Computed values

crystal; space group; theory; reflectance (450 nm) [%]; reflectance (550 nm) [%]; reflectance (633 nm) [%]; reflectance (650 nm) [%]
Y2TiMnSi2; P-4m2; DFT (r2SCAN); 45; 45; 45; 46
Rb2Au2Sn; C2/c; DFT (r2SCAN); 50; 47; 46; 46
Cu2Ir2Y3Si4; Immm; DFT (r2SCAN); 38; 44; 48; 48
Ir4TaSr2Ge3; P-4m2; DFT (r2SCAN); 46; 40; 50; 51
CoFeTiSc; F-43m; DFT (r2SCAN); 55; 52; 51; 52
AlGa2Ta5; I4/mcm; DFT (r2SCAN); 51; 51; 52; 53
Ca5GaBi6; C2/m; r2SCAN+rVV10; 51; 64; 66; 66
Hf5Ir6Zn; Immm; DFT (r2SCAN); 45; 48; 51; 53
CuTiGeSi; P4/nmm; DFT (r2SCAN); 48; 53; 55; 56
SnInSe2; I4mm; r2SCAN+rVV10; 57; 44; 43; 47
Mo2WNbB4; Amm2; DFT (r2SCAN); 50; 52; 56; 58
Sc2Ru3Si5; Ibam; DFT (r2SCAN); 47; 44; 44; 44
BiCuPd2; P4/mmm; DFT (r2SCAN); 58; 61; 64; 65
NbSiAs; P4/nmm; DFT (r2SCAN); 54; 48; 47; 47
Al2VNb; P4/mmm; DFT (r2SCAN); 50; 56; 60; 61
Al2NiSi; Pnma; DFT (r2SCAN); 58; 62; 62; 62
Zn5Ca2Si3; P-4m2; DFT (r2SCAN); 63; 60; 59; 60
Zn13Au3; Amm2; DFT (r2SCAN); 81; 85; 87; 87
AlTiSc2N; P4/mmm; DFT (r2SCAN); 56; 52; 48; 48
Al2ZnBa; R-3m; DFT (r2SCAN); 49; 55; 50; 48
GaY4GeN; Cmcm; DFT (r2SCAN); 39; 41; 49; 50
Ga11CuLa; C2/m; DFT (r2SCAN); 79; 80; 81; 81
L12 Ga3Sc; Pm-3m; DFT (r2SCAN); 70; 70; 67; 67
Rh2CuGe; P4/mmm; DFT (r2SCAN); 52; 52; 52; 52
Zn4CuRh5; P4/mmm; DFT (r2SCAN); 54; 50; 50; 52
ScLa2P3; P-3m1; DFT (r2SCAN); 35; 35; 36; 36
ZnRhSc; P-62m; DFT (r2SCAN); 53; 46; 46; 49
ScHf5Ir6; Immm; DFT (r2SCAN); 45; 51; 55; 55
AlZn4Pd3La2; P-4m2; DFT (r2SCAN); 53; 58; 64; 66
AlMn4Zr; F-43m; DFT (r2SCAN); 54; 61; 64; 64
Fe2LaC2; Fddd; DFT (r2SCAN); 47; 50; 51; 51
Au2RuZr; P4/mmm; DFT (r2SCAN); 69; 66; 65; 64